Simulation summary

RPA, on RPBE's structures gives the (001) surface of Ti3GaN (space group Cmcm) a RPA adsorption energy of CO of -2.26 eV. RPA, on RPBE's structures predicts that tetragonal MgPd6Pb(001) surface (space group P4/mmm) (sites: 2) has a RPA adsorption energy of CO of -1.50 eV.